Calculations on Gd$_2$Si$_2$O$_7$ (C2/m) (at 300 kelvin) with r2SCAN yield an a-axis phonon thermal conductivity κ$_{ph}$ of 8.3 W m⁻¹ K⁻¹, a b-axis lattice thermal conductivity of 4.3 W m⁻¹ K⁻¹ and a κ$_L$ along c of 6.1 W m⁻¹ K⁻¹.
Calculations on Fe$_2$O(PO$_4$) (C2/c) (at 300 kelvin) with r²SCAN+U yield a lattice heat conductivity of 4.2 W m⁻¹ K⁻¹, an isotopically pure κ$_{ph}$ of 4.2 W m⁻¹ K⁻¹, a phonon thermal conductivity for a grain size of 100 nm of 3.6 W m⁻¹ K⁻¹, a lattice heat diffusivity of 1.6 mm²/s, a C$_V$/V of 2.59 MJ/(m³ K) and an anharmonic phonon linewidth as a percentage of phonon frequency (weighted by heat capacity) of 3.0.
Calculations on Ca2SiO4 (P21/c) (at 300 K) with r2SCAN yield an a-axis phonon thermal conductivity κ$_{ph}$ of 4.3 W m⁻¹ K⁻¹, a b-axis lattice thermal conductivity of 3.7 W m⁻¹ K⁻¹ and a κ$_L$ along c of 4.1 W m⁻¹ K⁻¹.
With r2SCAN, we obtain for Zn$_3$WN$_4$ (I-42m) (at 300 kelvin) an a-axis phonon thermal conductivity κ$_{ph}$ of 42 W m⁻¹ K⁻¹, a b-axis lattice thermal conductivity of 42 W m⁻¹ K⁻¹ and a κ$_L$ along c of 44 W m⁻¹ K⁻¹.
Calculations on Ca$_5$VO$_6$ (C2/m) (at 300 kelvin) with r²SCAN+U yield an a-axis phonon thermal conductivity κ$_{ph}$ of 18 W m⁻¹ K⁻¹, a b-axis lattice thermal conductivity of 18 W m⁻¹ K⁻¹ and a κ$_L$ along c of 19 W m⁻¹ K⁻¹.
With r2SCAN, we obtain for Li$_4$Ba$_3$As$_4$ (Immm) (at 300 kelvin) an a-axis phonon thermal conductivity κ$_{ph}$ of 1.9 W m⁻¹ K⁻¹, a b-axis lattice thermal conductivity of 1.5 W m⁻¹ K⁻¹ and a κ$_L$ along c of 1.1 W m⁻¹ K⁻¹.
With r2SCAN, we obtain for kesterite Cu$_2$BeSnSe$_4$ (at 300 kelvin) a lattice heat conductivity of 6.2 W m⁻¹ K⁻¹, an isotopically pure κ$_{ph}$ of 6.3 W m⁻¹ K⁻¹, a phonon thermal conductivity for a grain size of 100 nm of 2.8 W m⁻¹ K⁻¹, a lattice heat diffusivity of 3.5 mm²/s, a C$_V$/V of 1.77 MJ/(m³ K) and an anharmonic phonon linewidth as a percentage of phonon frequency (weighted by heat capacity) of 1.9.
With r2SCAN, we obtain for Ca$_5$Al$_2$P$_6$ (Pbam) (at 600 kelvin) a lattice heat conductivity of 2.3 W m⁻¹ K⁻¹, an isotopically pure κ$_{ph}$ of 2.3 W m⁻¹ K⁻¹, a phonon thermal conductivity for a grain size of 100 nm of 1.9 W m⁻¹ K⁻¹, a lattice heat diffusivity of 1.3 mm²/s, a C$_V$/V of 1.83 MJ/(m³ K) and an anharmonic phonon linewidth as a percentage of phonon frequency (weighted by heat capacity) of 3.2.
With r²SCAN+U, we obtain for Ba$_3$CaMo$_2$O$_9$ (C2) (at 600 kelvin) an a-axis phonon thermal conductivity κ$_{ph}$ of 1.5 W m⁻¹ K⁻¹, a b-axis lattice thermal conductivity of 1.7 W m⁻¹ K⁻¹ and a κ$_L$ along c of 1.4 W m⁻¹ K⁻¹.
Calculations on Mn$_3$SiO$_4$F$_2$ (Pnma) (at 600 kelvin) with r²SCAN+U yield a lattice heat conductivity of 1.9 W m⁻¹ K⁻¹, an isotopically pure κ$_{ph}$ of 1.9 W m⁻¹ K⁻¹, a phonon thermal conductivity for a grain size of 100 nm of 1.7 W m⁻¹ K⁻¹, a lattice heat diffusivity of 0.59 mm²/s, a C$_V$/V of 3.16 MJ/(m³ K) and an anharmonic phonon linewidth as a percentage of phonon frequency (weighted by heat capacity) of 6.9.
With r²SCAN+rVV10, we obtain for Ba2AgAlS4 (P21/c) (at 300 K) a lattice heat conductivity of 0.81 W m⁻¹ K⁻¹, an isotopically pure κ$_{ph}$ of 0.81 W m⁻¹ K⁻¹, a phonon thermal conductivity for a grain size of 100 nm of 0.67 W m⁻¹ K⁻¹, a lattice heat diffusivity of 0.54 mm²/s, a C$_V$/V of 1.50 MJ/(m³ K) and an anharmonic phonon linewidth as a percentage of phonon frequency (weighted by heat capacity) of 5.3.
With r2SCAN, we obtain for Ga$_5$P$_3$Te$_2$S (Pmm2) (at 300 kelvin) a lattice heat conductivity of 13 W m⁻¹ K⁻¹, an isotopically pure κ$_{ph}$ of 13 W m⁻¹ K⁻¹, a phonon thermal conductivity for a grain size of 100 nm of 5.6 W m⁻¹ K⁻¹, a lattice heat diffusivity of 7.9 mm²/s, a C$_V$/V of 1.59 MJ/(m³ K) and an anharmonic phonon linewidth as a percentage of phonon frequency (weighted by heat capacity) of 0.71.
With r²SCAN+U, we obtain for Ba$_2$VO(PO$_4$)$_2$ (C2/c) (at 300 kelvin) a lattice heat conductivity of 1.2 W m⁻¹ K⁻¹, an isotopically pure κ$_{ph}$ of 1.2 W m⁻¹ K⁻¹, a phonon thermal conductivity for a grain size of 100 nm of 1.0 W m⁻¹ K⁻¹, a lattice heat diffusivity of 0.63 mm²/s, a C$_V$/V of 1.87 MJ/(m³ K) and an anharmonic phonon linewidth as a percentage of phonon frequency (weighted by heat capacity) of 4.4.
With r²SCAN+U+rVV10, we obtain for TiCl$_3$ (C2/c) (at 600 kelvin) an a-axis phonon thermal conductivity κ$_{ph}$ of 1.9 W m⁻¹ K⁻¹.
With r2SCAN, we obtain for arsenopyrite-type RuSbTe (P2$_1$/c) (at 300 kelvin) a lattice heat conductivity of 18 W m⁻¹ K⁻¹, an isotopically pure κ$_{ph}$ of 19 W m⁻¹ K⁻¹, a phonon thermal conductivity for a grain size of 100 nm of 9.0 W m⁻¹ K⁻¹, a lattice heat diffusivity of 10 mm²/s, a C$_V$/V of 1.75 MJ/(m³ K) and an anharmonic phonon linewidth as a percentage of phonon frequency (weighted by heat capacity) of 0.24.
With r2SCAN, we obtain for In3O2F5 (Pnma) (at 300 K) a lattice heat conductivity of 3.0 W m⁻¹ K⁻¹, an isotopically pure κ$_{ph}$ of 3.1 W m⁻¹ K⁻¹, a phonon thermal conductivity for a grain size of 100 nm of 2.6 W m⁻¹ K⁻¹, a lattice heat diffusivity of 1.0 mm²/s, a C$_V$/V of 2.95 MJ/(m³ K) and an anharmonic phonon linewidth as a percentage of phonon frequency (weighted by heat capacity) of 3.4.
Calculations on CoSbS$_3$ (Pnma) (at 300 kelvin) with r2SCAN yield a lattice heat conductivity of 3.7 W m⁻¹ K⁻¹, an isotopically pure κ$_{ph}$ of 3.7 W m⁻¹ K⁻¹, a phonon thermal conductivity for a grain size of 100 nm of 2.8 W m⁻¹ K⁻¹, a lattice heat diffusivity of 1.9 mm²/s, a C$_V$/V of 1.96 MJ/(m³ K) and an anharmonic phonon linewidth as a percentage of phonon frequency (weighted by heat capacity) of 1.8.
Calculations on Mn$_3$Cr$_2$Si$_3$O$_{12}$ garnet (at 300 kelvin) with r²SCAN+U yield a lattice heat conductivity of 3.1 W m⁻¹ K⁻¹, an isotopically pure κ$_{ph}$ of 3.3 W m⁻¹ K⁻¹, a phonon thermal conductivity for a grain size of 100 nm of 2.7 W m⁻¹ K⁻¹, a lattice heat diffusivity of 1.1 mm²/s, a C$_V$/V of 2.80 MJ/(m³ K) and an anharmonic phonon linewidth as a percentage of phonon frequency (weighted by heat capacity) of 2.5.
Calculations on ordered MgSe$_{0.5}$S$_{0.5}$ (P-4m2) (at 600 kelvin) with r2SCAN yield a lattice heat conductivity of 9.1 W m⁻¹ K⁻¹, an isotopically pure κ$_{ph}$ of 9.3 W m⁻¹ K⁻¹, a phonon thermal conductivity for a grain size of 100 nm of 5.9 W m⁻¹ K⁻¹, a lattice heat diffusivity of 5.5 mm²/s, a C$_V$/V of 1.65 MJ/(m³ K) and an anharmonic phonon linewidth as a percentage of phonon frequency (weighted by heat capacity) of 1.9.
Calculations on tetragonal PtS (at 600 kelvin) with r2SCAN yield an a-axis phonon thermal conductivity κ$_{ph}$ of 33 W m⁻¹ K⁻¹, a b-axis lattice thermal conductivity of 33 W m⁻¹ K⁻¹ and a κ$_L$ along c of 33 W m⁻¹ K⁻¹.
With r²SCAN+U, we obtain for MnGe2F6 (P21/c) (at 300 K) a lattice heat conductivity of 1.1 W m⁻¹ K⁻¹, an isotopically pure κ$_{ph}$ of 1.1 W m⁻¹ K⁻¹, a phonon thermal conductivity for a grain size of 100 nm of 0.98 W m⁻¹ K⁻¹, a lattice heat diffusivity of 0.49 mm²/s, a C$_V$/V of 2.18 MJ/(m³ K) and an anharmonic phonon linewidth as a percentage of phonon frequency (weighted by heat capacity) of 6.9.
Calculations on Rb$_2$MnU$_3$O$_{11}$ (R-3c) (at 300 kelvin) with r²SCAN+U yield a lattice heat conductivity of 2.3 W m⁻¹ K⁻¹, an isotopically pure κ$_{ph}$ of 2.3 W m⁻¹ K⁻¹, a phonon thermal conductivity for a grain size of 100 nm of 1.8 W m⁻¹ K⁻¹, a lattice heat diffusivity of 1.0 mm²/s, a C$_V$/V of 2.27 MJ/(m³ K) and an anharmonic phonon linewidth as a percentage of phonon frequency (weighted by heat capacity) of 2.9.
With r2SCAN, we obtain for ErAgW2O8 (C2/m) (at 300 K) an a-axis phonon thermal conductivity κ$_{ph}$ of 1.4 W m⁻¹ K⁻¹, a b-axis lattice thermal conductivity of 1.4 W m⁻¹ K⁻¹ and a κ$_L$ along c of 1.3 W m⁻¹ K⁻¹.
With r2SCAN, we obtain for Ba2CuTeO6 (P-1) (T = 300 K) a lattice heat conductivity of 1.4 W m⁻¹ K⁻¹, an isotopically pure κ$_{ph}$ of 1.4 W m⁻¹ K⁻¹, a phonon thermal conductivity for a grain size of 100 nm of 1.3 W m⁻¹ K⁻¹, a lattice heat diffusivity of 0.60 mm²/s, a C$_V$/V of 2.37 MJ/(m³ K) and an anharmonic phonon linewidth as a percentage of phonon frequency (weighted by heat capacity) of 4.2.